First-principles data

[r2SCAN] BaGaPd2 (space group R-3m), -0.5% (0001) biaxial strain (remark: doubtful): lattice constant c = 16.84 Å, shortest Ba nearest-neighbour distance = 3.317 Å